Calculated properties

| Crystal | Symmetry | Theory | Unit cell volume (Z = 2) [Å³] |
|---|---|---|---|
| AsScTaZn | Pmmn | DFT-r2SCAN | 149.3 |